{"compound": "CrBrCl", "space_group": "Cm", "method": "DFT-HSE06", "sizes of the largest moments within atomic spheres (Cr) [μB]": 3.46}
{"compound": "LiAc2MnO6", "space_group": "Fm-3m", "method": "DFT-HSE06", "sizes of the largest moments within atomic spheres (Mn) [μB]": 2.66, "sizes of the largest moments within atomic spheres (O) [μB]": 0.18}
{"compound": "Ag3F4", "space_group": "I-42d", "method": "DFT-HSE06", "sizes of the largest moments within atomic spheres (Ag) [μB]": 0.58}
{"compound": "mikasaite (Fe2(SO4)3)", "method": "DFT-HSE06", "sizes of the largest moments within atomic spheres (Fe) [μB]": 4.12, "measured": "Fe2(SO4)3 (monoclinic, P21/c): ordered moment 4.52 μB (for Fe, neutron diffraction)"}
{"compound": "SrAgNiF6", "space_group": "P21/c", "method": "DFT-HSE06", "sizes of the largest moments within atomic spheres (Ni) [μB]": 1.70, "sizes of the largest moments within atomic spheres (Ag) [μB]": 0.61}
{"compound": "Sr3CrNb2O9", "space_group": "P-3m1", "method": "DFT-HSE06", "sizes of the largest moments within atomic spheres (Cr) [μB]": 2.32, "sizes of the largest moments within atomic spheres (Nb) [μB]": 0.20}
{"compound": "Mn2VO4", "space_group": "P1", "method": "DFT-HSE06", "sizes of the largest moments within atomic spheres (Mn) [μB]": 4.16, "sizes of the largest moments within atomic spheres (V) [μB]": 1.51}
{"compound": "CsAgBiF6", "space_group": "P1", "method": "DFT-HSE06", "sizes of the largest moments within atomic spheres (Ag) [μB]": 0.59, "sizes of the largest moments within atomic spheres (F) [μB]": 0.14}